Calculated properties

[HSE06 with spin-orbit coupling where it matters, averaged at 300 K, over all directions] K₇Mg₇H₈F₁₃ (space group P4̄m2, tetragonal), carriers: holes: average hole effective mass (HSE06) = 1.22 m₀